## C2MgTa (space group R-3m)
r2SCAN, from the Fermi surface results
mean plasma frequency: 5.17 eV

## O6RuSrTe (space group P312), P = 10 GPa
HSE06 results
lowest optical phonon at the zone centre (negative if imaginary): 133.2 cm⁻¹

## Al6Ir5Pt (space group Cmmm)
r²SCAN results
colour CIELAB (L*): 75
colour CIELAB (a*): 2
colour CIELAB (b*): 5
colour CIELAB (C*): 5

## 1H-CaAlSi (space group P-6m2)
r²SCAN results
electrons per atom (filled shells, Al 3p): 2.6
band centre from the Fermi level (filled shells, Al 3p): -3.49 eV
electrons per atom (filled shells, Si 3p): 3.5
band centre from the Fermi level (filled shells, Si 3p): -3.16 eV

## FLaSe (space group P-6m2), temperature: 600 K
r²SCAN results
median free path (heat carriers): 12 nm
median speed (heat carriers): 2.5 km/s
median lifetime (heat carriers): 4.4 ps

## Si (100) on InGaAs2 (001) [zincblende (100)]
r2SCAN+rVV10 results
shortest distance across: 2.35 Å

## LaMg2 (110) on tetragonal PbTiO3 (210)
r2SCAN+rVV10 results
shortest distance across: 1.95 Å
interface dipole: -0.484 eV

## Au3Ga2Pd2 (space group C2/m)
r²SCAN results
interband ε2 (0.5 eV): 71
interband ε2 (0.75 eV): 41
interband ε2 (1 eV): 26
interband ε2 (1.25 eV): 18
interband ε2 (1.5 eV): 13
interband ε2 (2 eV): 9.7

## BaGe2O5 (space group C2/m)
r²SCAN results
formation energy: -2.23 eV per atom

## F5Fe3O (space group Pm)
r2SCAN+U results
nearest neighbours (Fe–O): 1.90 Å
nearest neighbours (Fe–F): 1.96 Å

## Hf3Zn (space group P4/mmm)
PET-OMat-S (machine-learned potential) results
lowest optical phonon at the zone centre (negative if imaginary): 90.26 cm⁻¹

## monoclinic O2Zr (space group P2_1/c), Cl–Ga complex (ClO–GaZr)
HSE06 results
metastable transition level above valence band (+3/+2): 0.51 eV
metastable transition level below conduction band (+3/+2): 4.70 eV
metastable transition level above valence band (+2/+1): 0.84 eV
metastable transition level below conduction band (+2/+1): 4.36 eV
metastable transition level above valence band (+1/0): 0.60 eV
metastable transition level below conduction band (+1/0): 4.61 eV

## Ba2CaTaS6 (space group C2/m)
MACE-MPA-0 (machine-learned potential) results
volume: 27.0 Å³ per atom

## Nowotny–Juza AsLiZn
r2SCAN + SOC results
undoped Seebeck coefficient with scattering by density of states (600 K): -924 μV/K
undoped Seebeck coefficient with scattering by density of states (900 K): -606 μV/K

## CaCsI3 (space group Cmcm), in the CsPbI3 lattice
HSE06 results
calculated smallest direct gap: 4.617 eV

## fergusonite O4TaY (space group C2/c), Ta-on-Y antisite (TaY)
r2SCAN with HSE06 band edges results
emission width at 300 K (hole capture at charge +1): 0.65 eV

## MoO6W (space group P4/n)
PET-MAD-S 1.6 (machine-learned potential) results
remark: without LO-TO splitting
highest zone-center phonon frequency: 1009 cm⁻¹

## N2O3Ti3 (space group Cm), substitutional Al on the Ti site (AlTi), at (0, 0, 0), Wyckoff 2a
r2SCAN with HSE06 band edges results
remark: further charges may be stable
unpaired electrons (charge 0): 1
unpaired electrons (charge -1): 0.00

## AgCu2Se4V (space group P-42m)
PBEsol+DMFT results
largest lasting moment of a d shell in the paramagnet: 0.066 μB
largest instantaneous moment of a d shell: 1.770 μB

## Hf3N2O3 (space group Cm), substitutional C on the N site (CN), at (0.56, 0, 0.36), Wyckoff 2a
r2SCAN with HSE06 band edges results
remark: further charges may be stable
emission width at 300 K (electron capture at charge 0): 0.54 eV

## bilayer with PtTe2 on top of HfSSe
HSE06 with r2SCAN's spin-orbit shift results
remark: unreliable, as it has next to no gap
calculated lower sheet's gap: 1.411 eV
calculated upper sheet's gap: 0.646 eV

## MoSe3TeV (space group P3m1)
r2SCAN+D3(BJ) results
lowest optical phonon at the zone centre (negative if imaginary): 25.76 cm⁻¹

## Ag2AsSe4Y (space group P2/m)
r2SCAN shifted to the HSE06 gap results
refractive index at 589 nm (nearly perpendicular to the bc plane): 4.88
refractive index at 589 nm (at 5° from c): 5.64
refractive index at 589 nm (along b): 6.06

## AlGaO4Zn (space group Imma), H interstitial defect (H(i))
r2SCAN with HSE06 band edges results
emission width at 300 K (hole capture at charge -1): 0.68 eV

## In2N4ScY (space group P4mm), (001) in-plane biaxial strain of -2%
HSE06 results
lattice constant a: 3.259 Å
lattice constant c: 9.407 Å
density: 6.971 g/cm³
mean distance to the nearest neighbour: 2.273 Å
shortest distance from Y to its first shell of neighbours: 2.309 Å
longest distance from Y to its first shell of neighbours: 2.420 Å

## Nb2Ga (space group I4/mcm)
r²SCAN results
bulk modulus: 179 GPa

## orthorhombic LiMgN, electron carriers
HSE06 + SOC results
highest power factor over relaxation time (300 K): 9.3 ×10¹⁰ W/(m K² s)
highest power factor over relaxation time (600 K): 28 ×10¹⁰ W/(m K² s)
highest power factor over relaxation time (900 K): 51 ×10¹⁰ W/(m K² s)

## AuGe2Mn2 (space group Pmma)
r²SCAN results
magnetisation: 0.45 T
spin polarisation at Fermi level: 11 %

## Ag2NbS4V (space group P-6m2)
r²SCAN results
shear modulus: 33.5 GPa
Young's modulus: 88.7 GPa
Poisson ratio: 0.32
density: 5.49 g/cm³
hydrostatic bulk modulus: 77.1 GPa
universal anisotropy index: 5.6

## CsTl2ScCl6 (space group R-3)
r2SCAN+rVV10 results
formation energy: -1.97 eV per atom

## P4SiSnZn2 (space group I-4), (110)-oriented surface, ZnSnP2-terminated, with P beneath and, on the other side, P-terminated, with ZnSi beneath
r²SCAN results
mean surface energy: 0.89 J/m²
empty surface states below conduction bottom: 0.61 eV
mean tensile surface stress averaged over directions: 0.6 N/m

## Ca2N2Zn (space group I4/mmm), (100)-oriented surface, film thickness 5.3 Å
r²SCAN results
surface energy: 1.55 J/m²